## RbKAgTiOF5 (Imm2)
SevenNet-l3i5 (machine-learned potential) results
conventional cell volume (Z = 2): 341.2 Å³

## HfZrCN (Cm)
DFT (PBEsol) results
cell volume: 96.40 Å³
number of formula units Z: 2